{"formula": "PtCuZn4", "sg": "C2/m", "xc": "HSE06", "density of electronic states g(E) within roughly 0.2 eV on either side of the Fermi level [states/eV per atom]": 0.231}